compound, space group, method, result
trigonal In4Sc2O9, No. 165, r2SCAN meta-GGA, electron effective mass for density of states calculations 0.32 m_e; effective electron mass mn* in the direction of lowest mass 0.32 m_e; electron effective mass in the heaviest direction 0.36 m_e; vertical energy gap from the conduction band edge to the next band up 1.14 eV; hole density-of-states effective mass 2.99 m_e; hole effective mass in the lightest direction 1.98 m_e
monoclinic disilicon dinitride oxide (Si2ON2), No. 9, r2SCAN meta-GGA, electron effective mass for density of states calculations 0.48 m_e; effective electron mass mn* in the direction of lowest mass 0.42 m_e; electron effective mass in the heaviest direction 0.56 m_e; vertical energy gap from the conduction band edge to the next band up 1.03 eV; hole density-of-states effective mass 3.54 m_e; hole effective mass in the lightest direction 1.61 m_e
orthorhombic mercury(II) bromide (HgBr2), No. 36, r2SCAN meta-GGA, electron effective mass for density of states calculations 0.40 m_e; effective electron mass mn* in the direction of lowest mass 0.34 m_e; electron effective mass in the heaviest direction 0.56 m_e; vertical energy gap from the conduction band edge to the next band up 1.17 eV; hole density-of-states effective mass 4.89 m_e; hole effective mass in the lightest direction 1.06 m_e
hexagonal SrLiSb, No. 194, r2SCAN+rVV10, electron effective mass for density of states calculations 1.187 m_e; effective electron mass mn* in the direction of lowest mass 0.30 m_e; electron effective mass in the heaviest direction 0.956 m_e; vertical energy gap from the conduction band edge to the next band up 0.78 eV; hole density-of-states effective mass 0.428 m_e; hole effective mass in the lightest direction 0.14 m_e
orthorhombic rubidium lead triiodide (RbPbI3), No. 63, r2SCAN+rVV10, electron effective mass for density of states calculations 1.42 m_e; effective electron mass mn* in the direction of lowest mass 0.27 m_e; electron effective mass in the heaviest direction 3.15 m_e; vertical energy gap from the conduction band edge to the next band up 0.22 eV; hole density-of-states effective mass 1.23 m_e; hole effective mass in the lightest direction 0.44 m_e
trigonal GeTe3I2, No. 164, r2SCAN+D4, electron effective mass for density of states calculations 0.29 m_e; minimum energy separation to the next conduction band for states near the CBM 0.33 eV; effective electron mass mn* in the direction of lowest mass 0.14 m_e; electron effective mass in the heaviest direction 1.69 m_e; vertical energy gap from the conduction band edge to the next band up 0.44 eV; hole density-of-states effective mass 5.24 m_e
rhombohedral CrMnCsBr6, No. 146, r2SCAN+U+rVV10, electron effective mass for density of states calculations 0.95 m_e; minimum energy separation to the next conduction band for states near the CBM 1.11 eV; effective electron mass mn* in the direction of lowest mass 0.66 m_e; electron effective mass in the heaviest direction 0.75 m_e; vertical energy gap from the conduction band edge to the next band up 1.35 eV; hole density-of-states effective mass 3.46 m_e
cubic FeCoAc2O6, No. 225, r2SCAN+U, electron effective mass for density of states calculations 3.57 m_e; minimum energy separation to the next conduction band for states near the CBM 0.18 eV; effective electron mass mn* in the direction of lowest mass 1.15 m_e; electron effective mass in the heaviest direction 1.15 m_e; vertical energy gap from the conduction band edge to the next band up 0.35 eV; hole density-of-states effective mass 7.45 m_e